Computed values

* tetragonal MgNi2Si2 in I4/mmm: r2SCAN nearest neighbours (Ni–Si) 2.26 Å, nearest neighbours (Mg–Si) 2.94 Å
* monoclinic Sr2CaNbO6 in P21/c: HSE06 calculated band gap 0.37 eV
* C17H12N2O in P-1: r2SCAN+rVV10 mean electron effective mass 11.00 m_e
* AuAs2Te in P2/m: r2SCAN plasma frequency 8.44 eV, rms Fermi velocity 12.5 ×10⁵ m/s, resistivity times mean free path 8.92 ×10⁻¹⁶ Ω m², lowest plasma frequency 5.77 eV, highest plasma frequency 9.72 eV, resistivity times mean free path along best axis 6.89 ×10⁻¹⁶ Ω m²
* C12H16CaK2N12O16 in C2/m, N on O's site, site 8j at 0.2 0.15 0.68, in equilibrium with the phases into which the crystal would decompose: r2SCAN+rVV10 with HSE06 band edges formation energy with Fermi level at valence band top (charge 0) 2.02 eV, formation energy with Fermi level at valence band top (charge -1) 4.33 eV
* Pd2B/AlGaN2(10-10) Schottky junction: r2SCAN interface energy 1.21 J/m²
* (10-1) monoclinic BiIn2GaS6 surface in P21/m, top layer S (out of InS), then In (out of InS) and S: r2SCAN+rVV10 filled surface states above valence top 0.18 eV, empty surface states below conduction bottom 0.22 eV, tensile surface stress averaged over directions 0.1 N/m
* L12 TiPt3 in Pm-3m: optB88-vdW density of states within about 0.2 eV of the Fermi level 0.479 states/eV per atom, mean Fermi velocity 2.396 10⁵ m/s
* tetragonal FrK2NbO4 in I-42m: HSE06+BSE binding energy of the lowest direct exciton 0.816 eV, energy of the lowest bright exciton 4.260 eV, refractive index at 589 nm with excitons 1.794
* tetragonal ScCoPdIn in P4/nmm, double counting: fixed, bands: pbesol, kelvin: 600: PBEsol+DMFT at 600 K with a fixed double counting magnetic ions' share of the states at the poorer edge of the gap by DMFT, taken as 0 if there is no gap or a wide band sets it 0.00 %
* hexagonal Au2InSn in P-6m2, periodic 1/1 multilayer: HSE06 density of states within about 0.4 eV of the Fermi level 0.279 states/eV per atom
* rhombohedral CaMnF6 in R-3, (0001) plane strained biaxially by +1.5%: HSE06 net magnetic moment 0.38 μB/atom